Simulation summary

Mg<sub>3</sub>SnTe<sub>4</sub> (P2/c) | r2SCAN+rVV10 shifted to the HSE06 gap | calculated excess of the optical onset over the energy gap: 0.76 eV | direct absorption onset at α = 10 μm⁻¹: 2.06 eV | α<sub>direct</sub> at λ = 589 nm: 16 per μm | limiting efficiency of a 0.5-micrometre-thick solar cell based on the direct absorption spectrum: 11.8 %
YCuAuGa<sub>2</sub> (P4/nmm) | DFT (r2SCAN) | ε′(633 nm): -10 | imaginary permittivity ε″ at 633 nm: 14
Nb3SnH2 (Ama2), 119Sn Mössbauer spectrum | DFT (r2SCAN) | isomeric shift of Sn referred to CaSnO<sub>3</sub> or SnO<sub>2</sub>: 1.36 mm/s | quadrupolar splitting for Sn: -0.14 mm/s | main component V<sub>zz</sub> of the EFG tensor at Sn: 1.68 ×10²¹ V/m² | Sn-site field-gradient asymmetry parameter: 0.16
In4P2AsSb (P3m1), at 4 GPa | DFT (PBEsol) | lowest zone-center optical phonon frequency (negative if imaginary): 22.04 cm⁻¹
Sc<sub>6</sub>WO<sub>12</sub> (R-3), at T = 600 K | DFT (r2SCAN) | phonon thermal conductivity along the a axis: 3.1 W m-1 K-1 | b-direction phonon thermal conductivity k<sub>ph</sub>: 3.1 W m-1 K-1 | LTC along the c-axis: 3.8 W m-1 K-1
Li<sub>3</sub>ScPu<sub>2</sub>Te<sub>6</sub> (C2/m) | r2SCAN+rVV10 | total magnetic moment per atom: 0.00 μB/atom
MnFe<sub>2</sub>Ga<sub>3</sub> (Cmmm) | DFT (r2SCAN) | largest magnetic moment from the spin density integrated over an atomic sphere: 3.28 Bohr magnetons
Ba2AgTe4 (P-4m2) | r2SCAN+rVV10 | ε<sub>2</sub> at 3 eV excluding the intraband (Drude) term: 3.0 | ε<sub>2</sub> at 5 eV excluding the intraband (Drude) term: 8.3
MnCr<sub>2</sub>Se<sub>4</sub> (C2/m) | DFT (r2SCAN) | percent change in lattice parameter a per 1% change in volume: 0.45 | per cent change in b-axis length for a unit-cell volume change of 1 per cent: 0.25 | linear strain along c (%) per 1% increase in volume: 0.29
wurtzite AlN, pair made of Li replacing Al and Y replacing Al (Li<sub>Al</sub>–Y<sub>Al</sub>) | hybrid DFT (HSE06) | (-2/-1) defect level above the top of the valence band: 1.92 eV | (-2/-1) defect level below the bottom of the conduction band: 3.68 eV
Ruddlesden-Popper Ba<sub>2</sub>ZrS<sub>4</sub>, Nb replacing Zr (Nb<sub>Zr</sub>) | DD-RSH-CAM (remark: further charges may be stable; The perfect crystal gains by a distortion that a defect or a carrier set off in another calculation, so it is probably unstable at 0 K, and these numbers are for the undistorted form) | (0/+1) defect level above the top of the valence band: 1.25 eV | (0/+1) defect level below the bottom of the conduction band: 0.47 eV
ScIrGa<sub>2</sub> (Cmcm) | DFT (r2SCAN) | ρλ figure of merit along the worst transport axis: 13.4 ×10⁻¹⁶ Ω m²
Sc<sub>6</sub>GeP<sub>2</sub>Se<sub>3</sub> (C2/m) | DFT (r2SCAN) (remark: metallic, and in good metals electrons carry most of the heat) | B/G ratio: 1.47 | longitudinal elastic wave velocity (v<sub>l</sub>): 6.21 km s⁻¹ | shear-wave speed c<sub>s</sub>: 3.71 km s⁻¹ | mean acoustic wave velocity: 4.11 km s⁻¹ | Debye temperature T<sub>D</sub>: 450 K | minimal lattice thermal conductivity (k<sub>min</sub>): 1.0 W m-1 K-1
ZrSeI (Pmmn) | r2SCAN+rVV10 | E<sub>f</sub>: -1.38 eV atom⁻¹
BaAu2Sn2 (I4/mmm), +3% shear strain between [110] and [001] | DFT (r2SCAN) | calculated band-gap energy: 0.00 eV
HfTiAu<sub>2</sub> (C2/m), +2.4% strain applied along the [100] axis | DFT (r2SCAN) | d<sub>max</sub> from Hf to its first coordination shell: 3.836 Å | mean ε<sub>trans</sub>: -0.741 %
PbGe<sub>4</sub>SeTe<sub>4</sub> (I4/mmm) | SCAN (remark: doubtful: it includes the strain energy of another functional's geometry) | E<sub>f</sub>: -0.13 eV atom⁻¹
W2CuRh (Pmm2) | PBEsol+DMFT | calculated band-gap energy: 0.00 eV
CaLa<sub>2</sub>B<sub>10</sub>O<sub>19</sub> (C2), at T = 600 K | DFT (r2SCAN) | phononic part of the thermal conductivity: 2.8 W m-1 K-1 | lattice thermal conductivity κ<sub>pure</sub> of isotopically pure material: 2.8 W m-1 K-1 | lattice thermal conductivity at a grain size of 100 nm: 2.4 W m-1 K-1 | lattice thermal diffusivity: 0.86 mm²/s | isochoric volumetric heat capacity: 3.21 MJ/(m³ K) | heat-capacity-weighted anharmonic linewidth-to-frequency ratio in percent: 2.5
Fm-3m Au(110) on R3m CsGeI3(11-20), fit 2 | r2SCAN+rVV10 (remark: this method failed a lab check: work of separation) | ideal work of separation (W<sub>sep</sub>): 0.569 J/m²
LaP3O9·3H2O (P-6) | DFT (r2SCAN) | ⟨q<sub>Bader</sub>⟩(La): 2.42 e | ⟨q<sub>Bader</sub>⟩(H): 0.62 e | ⟨q<sub>Bader</sub>⟩(P): 3.88 e | ⟨q<sub>Bader</sub>⟩(O): -1.48 e
BiSbSeBr (R-3m) | DFT (r2SCAN) | V/N: 34.5 Å³ per atom
MgAs4 (P41212), Ge on As's site, site 8b at 0.07 0.68 0.8, in the growth that favours it most | r2SCAN with HSE06 band edges | charge-state 0 formation energy (E<sub>F</sub> at the VB maximum): 1.09 eV | charge-state -1 formation energy (E<sub>F</sub> at the VB maximum): 1.16 eV
Ba<sub>5</sub>Ca<sub>2</sub>Nb<sub>3</sub>O<sub>15</sub> (I4/m) | DFT (r2SCAN) | magnetisation μ<sub>0M</sub>: 0.031 T | spin polarisation at the Fermi level: -94 %